First-principles data

Calculations on SrCu₂(BO₃)₂ (SCBO) (#121) (at 300 K) with r2SCAN yield a median speed of heat-carrying phonons of 2.5 km s⁻¹.

Calculations on Mn₂InC (#194) with r2SCAN yield a G of 90.6 GPa, a modulus of elasticity in tension of 222 GPa, a Poisson coefficient of 0.23, a crystallographic density Dx of 7.63 g/cm³, a hydrostatic bulk modulus of 136 GPa and an elastic anisotropy index Aᵁ of 0.05.

Calculations on SnAsSe₄ (#12) with r2SCAN+rVV10 (remark: metallic, and in good metals electrons carry most of the heat) yield a ratio of bulk to shear moduli (K/G) of 1.98, a longitudinal acoustic velocity of 3.07 km s⁻¹, a speed of sound (transverse waves) of 1.69 km s⁻¹, a Debye-averaged speed of sound of 1.88 km s⁻¹, a Debye temp. of 192 K and a κL,min of 0.42 W/m-K.

With r2SCAN, we obtain for TaNi12Si3 (P4/mmm) an imaginary part of the dielectric constant due to interband transitions at 0.5 eV of 25, an imaginary part of the dielectric constant due to interband transitions at 0.75 eV of 45, an imaginary part of the dielectric constant due to interband transitions at 1 eV of 54, an imaginary part of the dielectric constant due to interband transitions at 1.25 eV of 55, an imaginary part of the dielectric constant due to interband transitions at 1.5 eV of 52 and an imaginary part of the dielectric constant due to interband transitions at 2 eV of 32.

With r2SCAN+rVV10, we obtain for amorphous Al31Ti24B23Si22 oxide (remark: a learned potential made the glass) a harmonic vibrational heat capacity per unit mass at 100 K of 0.271 J/g·K, a harmonic vibrational heat capacity per unit mass at 150 K of 0.427 J/g·K, a harmonic vibrational heat capacity per unit mass at 200 K of 0.557 J/g·K, a harmonic vibrational heat capacity per unit mass at 250 K of 0.665 J/g·K, a harmonic vibrational heat capacity per unit mass at 300 K of 0.754 J/g·K and a harmonic vibrational heat capacity per unit mass at 400 K of 0.884 J/g·K.

With r2SCAN, we obtain for Hf4TaCuSn3 (P-31m) an E_f of -0.4 eV/atom.

With r2SCAN, we obtain for the Al₇BN₈ (001) surface (#8) (top layer N, then Al₂N and, on the other side, top layer AlBN₂, then Al₂N₂) a mean specific surface energy of 1.98 J/m², an energy of filled surface states above the top of the valence band of 0.22 eV, an E_CBM − ESS (lowest unoccupied surface state) of 0.92 eV and a mean direction-averaged surface stress (tensile positive) of -1.5 N/m.

Calculations on molybdenum incorporated on the arsenic sublattice (MoAs) in SrAs₂O₆ (#162) with DD-RSH-CAM yield a (1+/0) charge transition level above the VBM of 3.60 eV and a (1+/0) charge transition level below the CBM of 4.01 eV.

Calculations on NaMgBr₃ (#62) with r2SCAN yield a bulk modulus B of 29 GPa.

Calculations on La₅Y₃O₁₂ (#24) (at 600 K) with r2SCAN yield a frequency at 50% cumulative lattice thermal conductivity of 42 cm-1 and a frequency at 90% cumulative lattice thermal conductivity of 98 cm-1.

With r2SCAN+rVV10, we obtain for Au₃Sb₂F₁₈ (#14) a formation energy relative to the convex hull of 0.0 meV per atom, an energy of cohesion of 3.26 eV/atom, a crystallographic density Dx of 6.10 g/cm³ and a heat of formation with spin-orbit effects included of -1.832 eV/atom.

With r2SCAN, we obtain for a neutral missing neodymium atom (VNd) in NdScSi (#139) (Nd-rich) a defect formation energy (no ionic relaxation) of 3.69 eV.

With PET-OMat-S (machine-learned potential), we obtain for MoV2TaC4 (R3m) an elastic tensor component C44 of 190.1 GPa, a VRH Poisson's ratio of 0.246, a polycrystalline longitudinal sound velocity of 7.617 km s⁻¹, a polycrystalline shear wave velocity of 4.422 km s⁻¹ and a Debye temperature ΘD from the average sound velocity of 679.1 K.

Calculations on Rb₄CdBr₆ (#167) with r2SCAN+rVV10 yield a root-mean-square displacement of Rb along one axis at 298 K of 0.171 angstrom, a root-mean-square displacement of Cd along one axis at 298 K of 0.136 angstrom and a root-mean-square displacement of Br along one axis at 298 K of 0.155 angstrom.

Calculations on Ti₅NbC₅ (#12) with r2SCAN yield a net magnetization of 0.0 μB/atom.

Calculations on CrCuGa₂ (#123) with r2SCAN yield an imaginary part of the dielectric constant due to interband transitions at 0.5 eV of 20, an imaginary part of the dielectric constant due to interband transitions at 0.75 eV of 24, an imaginary part of the dielectric constant due to interband transitions at 1 eV of 23, an imaginary part of the dielectric constant due to interband transitions at 1.25 eV of 32, an imaginary part of the dielectric constant due to interband transitions at 1.5 eV of 23 and an imaginary part of the dielectric constant due to interband transitions at 2 eV of 28.

Calculations on MnPd₃ (#225) with r2SCAN yield a Mn-3d N(EF) per eV per Mn atom of 0.080 and a Pd-4d N(EF) per eV per Pd atom of 0.22.

Calculations on LaAuZn₂ (#63) with r2SCAN yield a shortest Zn–Zn distance of 2.55 angstrom, a nearest-neighbour Au–Zn distance of 2.79 angstrom and a nearest-neighbour La–Au distance of 3.05 angstrom.

With r2SCAN+rVV10, we obtain for Y₆MnTe₂ (#189) an E_f of -0.7 eV/atom.

With r2SCAN, we obtain for Rb₂In₂SiGe₃O₁₂ (#1) (on the lattice of K2In2SiGe3O12) (remark: without LO-TO splitting) a top zone-centre optical mode of 991 cm-1.

Calculations on ZrTiSnO₆ (#102) with r2SCAN yield an effective mass of holes in the a–b plane of 1.8 m₀ and a hole mass parallel to the c-axis of 2.0 m₀.

Calculations on Co₂IrB (#62) with the RPA on formation and cohesion (on r2SCAN's orbitals) yield a cohesive energy in the random-phase approximation of 5.42 eV/atom.

Calculations on Ce(SO₄)(OH) (#14) with r2SCAN+U yield a S 3p PDOS per atom integrated over occupied states of 1.2, an occupied S 3p band center relative to the valence band maximum of -8.47 eV, an O 2p PDOS per atom integrated over occupied states of 4.8 and an occupied O 2p band center relative to the valence band maximum of -4.95 eV.

Calculations on the Si 2p XPS peak of zircon (ZrSiO₄) (reference: silicon, in space group 227) with r2SCAN yield a binding energy with respect to the top of the valence band of 99.11 eV, a core-level shift of 0.32 eV, a core-level shift in the initial-state approximation of -1.64 eV and a final-state part of the XPS binding energy shift of 1.96 eV.

With r2SCAN+rVV10, we obtain for LiIn₂GaSb₂Te₂ (#115) an average volume per atom of 32 Å3/atom.

With r2SCAN, we obtain for Zn₂In₃Ga₄ (#2) a real part of the dielectric function at 633 nm of -27 and an imaginary part of the dielectric function at 633 nm of 38.

Calculations on RbHTeOF₄ (#15) with r2SCAN yield an electron effective mass at 3° from the a axis of 0.99 m₀, an electron effective mass along [010] of 1.0 m₀ and an electron effective mass me* at 3° from the (001) normal of 3.7 m₀.

With PBEsol, we obtain for LiO (lithium peroxide) (#187) (at 12 GPa) (remark: doubtful) a Tr(κL)/3 at 300 K of 14.76 W/m-K, a lattice thermal conductivity κL along c at 300 K of 15.74 W/m-K and an average κL at 300 K (isotopically pure) of 14.90 W/m-K.

Calculations on LaScGa₂ (#123) with HSE06 yield a frequency of the lowest Γ-point optical mode (negative values denote imaginary frequencies) of 85.78 cm-1.

Calculations on the complex formed by hydrogen in an interstitial position and zinc incorporated on the gallium sublattice (Hᵢ–Zn_{Ga}) in monoclinic gallium oxide with HSE06 (remark: shallow levels aren't counted) yield a max. stable charge state of 1 e and a most negative thermodynamically stable charge state of 0 e.

Calculations on Y₆BiTe₅ (#12) with r2SCAN+rVV10 yield a real part of the dielectric function at 633 nm of 0.93 and an imaginary part of the dielectric function at 633 nm of 2.8.

With r2SCAN + spin-orbit coupling, we obtain for hole-type charge carriers in YScIn₂O₆ (#146) a S (300 K, doping 1e+18 cm⁻³) of 786 uV/K, a S (300 K, doping 1e+19 cm⁻³) of 588 uV/K, a S (300 K, doping 1e+20 cm⁻³) of 390 uV/K and a S (300 K, doping 1e+21 cm⁻³) of 194 uV/K.